Calculated properties

NiAs-type SnIr (partner: Ag(111), face: (1 0 0)) was studied in r²SCAN, where its work of adhesion to Ag(111) by r2SCAN equals 1.39 J/m², its wetting ratio with Ag(111) by r2SCAN equals 0.77 and its energy of the interface with Ag(111) by r2SCAN equals 0.84 J/m².